Computed values

NbSiP in P4/nmm, no. 129 | AM05 | unit cell volume (6 atoms) 88.91 Å³ | volume per atom 14.82 Å³